First-principles data

* AgAu3I4In4N4 [C2, monoclinic]: PBE+D3(BJ) volume of the unit cell (Z = 2) 785.2 Å³, volume per atom 24.54 Å³
* MoTa [Pm-3m, cubic]: EAM (force field) unit cell volume 33.45 Å³, number of formula units Z 1